DFT results

crystal & symmetry & functional & remark & result \\
\hline
Al$_{2}$S$_{5}$SrZn & Pna2$_{1}$, no. 33 & r²SCAN & - & unit-cell volume (Z = 4) 826.9 Å³; volume per atom 22.97 Å³ \\
InN$_{4}$ScY$_{2}$ & Cmmm, no. 65 & GGA-PBEsol & - & volume of the unit cell 210.9 Å³; number of atoms in the cell 16 \\
BrGeI & Pmmn, no. 59 & r2SCAN+D4 & - & unit cell volume (Z = 2) 198.0 Å³ \\
beta-gallium monosulfide & - & PBE+D3(BJ) & - & cell volume 171.8 Å³; number of atoms in the cell 8 \\
Nb$_{2}$PdSi$_{4}$Ta & Pm, no. 6 & GGA-PBEsol & - & unit cell volume 120.8 Å³; number of atoms in the cell 8; volume per atom 15.10 Å³ \\
YNiGe2 & Cmcm & r²SCAN & - & volume of the unit cell (Z = 4) 281.8 Å³ \\
Br$_{2}$Se$_{2}$Sr$_{3}$ & R-3m, no. 166 & r2SCAN+rVV10 & - & cell volume V (hexagonal axes, Z = 3) 690.9 Å³ \\
GeLaPt & P6$_{3}$/mmc, no. 194 & MACE-MPA-0 (machine-learned potential) & - & volume of the unit cell 140.7 Å³; number of atoms in the cell 6; volume per atom 23.46 Å³ \\
BaGa2Sb2O7 & R32 & r²SCAN & - & volume of the conventional unit cell (hexagonal axes, Z = 3) 651.2 Å³; volume per atom 18.09 Å³ \\
trinickel boride (Ni$_{3}$B) & Pnma, no. 62 & MS2 & - & volume of the conventional unit cell (Z = 4) 145.4 Å³; volume per atom 9.090 Å³ \\
OSc$_{3}$ & P6$_{3}$/mcm, no. 193 & HSE & - & conventional cell volume (8 atoms) 146.3 Å³; volume per atom 18.29 Å³ \\
Ru$_{2}$W & Fd-3m, no. 227 & GGA-PBE & - & unit cell volume (Z = 8) 359.3 Å³; volume per atom 14.97 Å³ \\
tellurium(IV) oxide (TeO$_{2}$) & Fdd2, no. 43 & r²SCAN & - & conventional cell volume (24 atoms) 383.3 Å³ \\
Ag$_{2}$AuInPd & R3m, no. 160 & GGA-PBEsol & - & volume of the unit cell (hexagonal axes, 15 atoms) 259.3 Å³ \\
C$_{2}$Nb$_{3}$P$_{2}$Zr & P3m1, no. 156 & r²SCAN & - & unit cell volume (8 atoms) 112.9 Å³; volume per atom 14.12 Å³ \\
AlGaP$_{2}$ & P-4m2, no. 115 & GGA-PBE & - & unit cell volume 83.55 Å³; number of formula units Z 1; volume per atom 20.89 Å³ \\
GaKTe$_{2}$ & I-42d, no. 122 & GGA-PBEsol & - & volume of the conventional unit cell 561.3 Å³; number of formula units Z 4; volume per atom 35.08 Å³ \\
lithium manganese dioxide (LiMnO$_{2}$) & P2$_{1}$/c, no. 14 & r²SCAN & - & unit cell volume 141.3 Å³; number of atoms in the cell 16 \\
CdLaSn$_{2}$ & P4/mmm, no. 123 & r²SCAN & - & unit cell volume 108.1 Å³; number of atoms in the cell 4; volume per atom 27.02 Å³ \\
Ge$_{2}$Ru$_{3}$SiZr$_{3}$ & P-62m, no. 189 & r²SCAN & - & unit cell volume 146.2 Å³; number of atoms in the cell 9; volume per atom 16.25 Å³ \\
AlY$_{2}$Zn & P4/mmm, no. 123 & HSE12s & - & volume of the unit cell (Z = 1) 93.45 Å³ \\
Fe$_{2}$La$_{3}$O$_{7}$ & I4/mmm, no. 139 & GGA-PBEsol & doubtful & cell volume (24 atoms) 290.6 Å³; volume per atom 12.11 Å³ \\
Ga$_{3}$PtTa$_{2}$ & R-3m, no. 166 & HSE & - & volume of the conventional unit cell (hexagonal axes) 278.3 Å³; number of atoms in the cell 18 \\
AgCdY$_{10}$ & I4/mmm, no. 139 & PET-MAD-S 1.6 (machine-learned potential) & - & unit cell volume (Z = 2) 733.4 Å³; volume per atom 30.56 Å³ \\